{"formula": "FeB-type zirconium monogermanide (010)/cubic titanium carbide (100) stack", "xc": "r²SCAN+rVV10", "work of separation [J/m²]": 2.08, "shortest distance across [Å]": 2.06, "contact potential [eV]": -1.07}
{"formula": "monoclinic Zn3Mo2O9 (101)/rhombohedral gallium borate (10-14) stack", "xc": "r²SCAN+rVV10", "work of separation [J/m²]": 0.83, "shortest distance across [Å]": 1.93, "interface dipole [eV]": -0.38}
{"formula": "body-centered cubic tantalum (110)/fcc copper (100) stack, lattice match 2", "xc": "r²SCAN+rVV10", "work of separation [J/m²]": 3.93, "shortest distance across [Å]": 2.51, "contact potential [eV]": 0.340}
{"formula": "hexagonal dysprosium (10-10)/B1 lithium fluoride (100) stack", "xc": "r²SCAN+rVV10", "remark": "this method failed a lab check: work of separation", "work of separation [J/m²]": 0.494}